Hg2P2O7·2H2O (P-1), C_{O} center, site 2i at 0.16 0.76 0.02 / r²SCAN with HSE06 band edges / ZPL energy for electron capture by the +1 charge state 2.02 eV / structural relaxation energy after a defect of charge +1 captures an electron 1.63 eV / average phonon energy ⟨ħω⟩ for electron trapping at a defect of charge +1 56 meV / classical CC-diagram barrier to nonradiative electron trapping by a defect of charge +1 0.02 eV